Cu2CoTi3S8 (R-3m) / r²SCAN / elastic constant (C11): 154 GPa / elastic constant (C12): 70.5 GPa / elastic constant (C13): 69.9 GPa / elastic constant (C33): 174 GPa / elastic constant (C44): 32.3 GPa / elastic constant (C14): 5.0 GPa
CaMgB14 (Imma) / r²SCAN / elastic constant (C11): 507 GPa / elastic constant (C12): 53.5 GPa / elastic constant (C13): 57.3 GPa / elastic constant (C22): 398 GPa / elastic constant (C23): 47.8 GPa / elastic constant (C33): 491 GPa
AgAl3La4 (P4/mmm) / r²SCAN / elastic constant (C11): 69.0 GPa / elastic constant (C12): 31.7 GPa / elastic constant (C13): 49.0 GPa / elastic constant (C33): 60.4 GPa / elastic constant (C44): 36.5 GPa / elastic constant (C66): 47.9 GPa
Co2H3O9P3Pb (Cm) / r2SCAN+U / elastic constant (C46): -4.7 GPa
Al6Ga12Mg (R-3) / r²SCAN / elastic constant (C15): -5.2 GPa
Ta6W3Ru (P21/m) / r²SCAN / elastic constant (C44): 99.1 GPa / elastic constant (C55): 101 GPa / elastic constant (C66): 83.4 GPa / elastic constant (C15): 12.3 GPa / elastic constant (C25): -12.0 GPa / elastic constant (C35): -1.5 GPa
BaCuO5Pr2 (P4/mbm) / r²SCAN / elastic constant (C11): 213 GPa / elastic constant (C12): 98.1 GPa / elastic constant (C13): 74.7 GPa / elastic constant (C33): 260 GPa / elastic constant (C44): 49.7 GPa / elastic constant (C66): 78.7 GPa
Y2GeMoO8 (I-4) / r²SCAN / elastic constant (C11): 262 GPa / elastic constant (C12): 139 GPa / elastic constant (C13): 93.0 GPa / elastic constant (C33): 233 GPa / elastic constant (C44): 31.6 GPa / elastic constant (C66): 39.2 GPa